Calculated properties

compound, symmetry, system, method, remark, result
K2LaSbTe4, P2/m, -, r2SCAN+rVV10, -, convex hull distance ΔE_hull 17 meV per atom; cohesive energy (E_coh) 3.52 eV atom⁻¹; density 4.78 g/cm^3; E_form (SOC) -1.153 eV atom⁻¹
Li2CaSiS4, I-42m, -, r2SCAN, -, electronic band gap at the r2SCAN level without SOC 3.08 eV
Co6NiP4, P-6m2, -, r2SCAN, -, DOS at the Fermi level 0.38 per eV per atom
CaMg3Se4, Cm, -3.6% uniaxial strain along [010], PBEsol, -, strain energy E_s 3.882 meV per atom; longitudinal stress in uniaxial tension (+) or compression (−) -1.266 GPa
orthorhombic GeAsSe(001) with a tetragonal Ba2OTe(001) overlayer, -, -, r2SCAN+rVV10, -, ideal work of separation (W_sep) 0.37 J m⁻²; d_min (film–substrate) 3.60 Å; interface dipole Δ -0.50 eV
hexagonal ZrTe(10-10) with a tetragonal CrO2(110) overlayer, -, -, r2SCAN+rVV10, -, d_min (film–substrate) 2.79 Å; V_CPD 1.46 eV
YAl3N4, Cm, at 600 K, r2SCAN, -, median mean free path of heat-carrying phonons 22 nm; v_median of heat-carrying phonons 3.9 km/s; median lifetime of heat-carrying phonons 5.7 ps
Y8GeSe4S3, R-3m, -, r2SCAN, -, incompressibility 85 GPa
La2Ni2InAl, Cm, -, r2SCAN, -, bulk resistivity times mean free path along the axis where the product is largest 29.9 ×10⁻¹⁶ Ω m²
Y2ScAlO6, P21/c, -, HSE06, -, ion-clamped dielectric constant 3.92; real part of the refractive index 1.98; birefringence 0.035; below-gap reflectance 0.108; α_el 13.2 Å³ per formula unit
ordered MgTe0.25Se0.5S0.25, P-4m2, "missing Mg atom (v_Mg), site 2g at 0 0.5 0.15", r2SCAN+rVV10 with HSE06 band edges, -, (-/2-) charge transition level above the VBM 2.11 eV; (-/2-) charge transition level below the CBM 0.75 eV
AgAuTe, C2/m, electrons in the conduction band, r2SCAN with spin–orbit coupling, "The undoped crystal's own electrons and holes change the coefficient by 10 μV/K or more up to 10²⁰ per cm³ at 300 K, up to 10²⁰ at 600 K and up to 10²¹ at 900 K, and the second set's often at heavier doping and lower temperature too. Those values, of which some even have their sign reversed, hang on the overlap, and on giving electrons and holes the same relaxation time. r2SCAN can close a real gap. HSE06 gives these bands no gap", peak relaxation-time-normalized power factor at 300 K 0.45 ×10¹⁰ W/(m K² s); peak relaxation-time-normalized power factor at 600 K 1.4 ×10¹⁰ W/(m K² s); peak relaxation-time-normalized power factor at 900 K 2.2 ×10¹⁰ W/(m K² s)
Li3MnAmN3, R-3, -, r2SCAN, -, conduction-band effective mass 1.70 m_0
Rb2PtH4, P42/mnm, -, r2SCAN, -, convex hull distance ΔE_hull 0.0 meV per atom; cohesive energy (E_coh) 2.84 eV atom⁻¹; density 4.24 g/cm^3; E_form (SOC) -0.471 eV atom⁻¹
ZrMo3B2C2, Amm2, -, r2SCAN, -, net spin moment 0.0 μB/atom
Ni3Zn2Al2, R-3m, -, r2SCAN, -, Ni 3d projected DOS at the Fermi level (states/eV per Ni atom) 0.30; Zn 3d projected DOS at the Fermi level (states/eV per Zn atom) 0.011; Al 3p projected DOS at the Fermi level (states/eV per Al atom) 0.27
RbYSnCl6, P312, -, r2SCAN+rVV10, -, theoretical E_g^dir (with SOC) 3.97 eV
FeCr2S4, C2/m, -, HSE06, -, theoretical minimum vertical gap between the valence and conduction bands 1.94 eV
Ni7Cu4Zn, P63, -, r2SCAN, -, V/N 11 Å³ per atom
RhSbP, P21/c, -, r2SCAN with spin–orbit coupling, "The undoped crystal's own electrons and holes change the coefficient by 10 μV/K or more up to 10¹⁸ per cm³ at 600 K and up to 10¹⁹ at 900 K, and the second set's often at heavier doping and lower temperature too. Those values hang on the gap, and on giving electrons and holes the same relaxation time. r2SCAN usually makes a gap too narrow. HSE06 gives these bands a gap of 0.71 eV", intrinsic conductivity normalised by the scattering time τ along the axis of highest σ at 300 K 0.00028 ×10¹⁸ per Ω m s; intrinsic conductivity normalised by the scattering time τ along the axis of highest σ at 600 K 0.14 ×10¹⁸ per Ω m s; intrinsic conductivity normalised by the scattering time τ along the axis of highest σ at 900 K 1.4 ×10¹⁸ per Ω m s; undoped σ/τ along the second-best conducting axis at 300 K 0.00017 ×10¹⁸ per Ω m s; undoped σ/τ along the second-best conducting axis at 600 K 0.080 ×10¹⁸ per Ω m s; undoped σ/τ along the second-best conducting axis at 900 K 0.83 ×10¹⁸ per Ω m s
Ca2BiO2(AsO4), Cmc21, substitutional Mo impurity at the As site (Mo_As), r2SCAN with HSE06 band edges, -, emission FWHM at 300 K for hole capture in charge state 0 0.77 eV
K2PrErSe4, P2/m, -, r2SCAN+rVV10, -, m*_DOS (electrons) 0.98 m_0; effective density of states for electrons at T = 300 K 2.5e+19 cm⁻³; splitting between the lowest and second-lowest conduction bands 0.05 eV; effective mass (holes) 0.74 m_0; effective hole mass for density of states calculations 1.3 m_0; effective DOS N_v (T = 300 K) 3.8e+19 cm⁻³
Ti2Se3, C2/m, -, r2SCAN, -, plasma frequency 1.56 eV; RMS Fermi velocity 2.06 ×10⁵ m/s; electrical resistivity times electron MFP 45.1 ×10⁻¹⁶ Ω m²; plasma frequency along the direction where it is lowest 1.40 eV; highest plasma frequency ω_p in any direction 1.66 eV; ρλ product along the best axis 42.2 ×10⁻¹⁶ Ω m²
ordered CaIn4.5Ga0.5, P4/mmm, -, r2SCAN, -, nearest-neighbour In–Ga distance 3.21 Å; closest In–In contact distance 3.21 Å; nearest-neighbour Ca–In distance 3.29 Å